DFT results

## ZnCu2GeTeSe3 (Cm)
PBEsol results
unit cell volume (Z = 2): 362.1 Å³
volume per atom: 22.63 Å³

## W3P2 (P-4m2)
r2SCAN results
conventional cell volume (5 atoms): 73.95 Å³
volume per atom: 14.79 Å³

## Al5Ag3Se9 (P2_1/c)
r2SCAN+rVV10 results
unit cell volume: 1648 Å³
number of formula units Z: 4
volume per atom: 24.24 Å³

## CdLiRbO2 (P3m1)
MACE-MPA-0 (machine-learned potential) results
unit cell volume (Z = 1): 81.36 Å³
volume per atom: 16.27 Å³